layered perovskite K2ZnF4 by r2SCAN → unit cell volume (14 atoms) 214.0 Å³, volume per atom 15.28 Å³
Bi2SSe2 in R-3m by HSE06+D3 → unit cell volume (hexagonal axes) 421.5 Å³, number of formula units Z 3
Sr2CoSe4 in P21/c, No. 14 by r2SCAN → cell volume V (Z = 4) 736.7 Å³
MoPt3 in I4/mmm by PBEsol → unit cell volume (Z = 2) 119.4 Å³
Li4Ag4SeS3 in Cm, No. 8 by vdW-DF-C09 → cell volume 436.3 Å³, number of atoms in the cell 24, volume per atom 18.18 Å³
KLaHfTiO6 in F-43m, No. 216 by MACE-MPA-0 (machine-learned potential) → volume of the conventional unit cell (Z = 4) 520.3 Å³
SrRh2B2 in I4/mmm, No. 139 by PBEsol → unit cell volume 156.0 Å³, number of atoms in the cell 10, volume per atom 15.60 Å³
YAgTe2O8 in I-4, No. 82 by r2SCAN → unit cell volume (Z = 2) 316.1 Å³
PbMg2O4 in P4122, No. 91 by r2SCAN → volume of the unit cell 342.7 Å³, number of atoms in the cell 28
SrCaBr2 in R-3m by HSE06 → volume of the conventional unit cell (hexagonal axes, 12 atoms) 529.4 Å³
potassium red bronze (KMo3O9) by MS2 → volume of the unit cell 725.9 Å³, number of formula units Z 4
Ta2Cr in I4/mmm, No. 139 by HSE12 → unit cell volume (6 atoms) 95.07 Å³